Task: estimate the DFT-r2SCAN result for Ti2Ag in Cmcm.
Answer: theoretical band gap 0.0 eV

Task: estimate the DFT-HSE06 result for AmPO4 in P21/c.
Answer: theoretical band gap 3.3 eV